Ba3Sn2Sb4 (space group C2/c) by r2SCAN+rVV10 => m$_{e}$* 0.50 m₀
Ba$_{7}$Bi$_{3}$O$_{2}$ (space group I4/mmm, tetragonal) by r2SCAN+rVV10 => Ba 5p electron count per atom (filled states) 5.9, barium 5p band centre (filled states only, Fermi level at zero) -14.83 eV, Bi 6s electron count per atom (filled states) 1.8, bismuth 6s band centre (filled states only, Fermi level at zero) -10.89 eV, Bi 6p electron count per atom (filled states) 4.8, bismuth 6p band centre (filled states only, Fermi level at zero) -2.43 eV
LaMnSi (space group P4/nmm, tetragonal) by DFT-LDA => net magnetic moment μ 0.60 μB/atom; vs observed: saturation moment per atom = 0.08 μB (PbFCl type)
ErFe2Si2 (space group I4/mmm), +2% biaxial strain in the (001) plane by PBEsol+SOC (remark: doubtful) => near-Fermi-level density of states (DOS, window half-width ≈ 0.2 eV) 1.954 states/eV per atom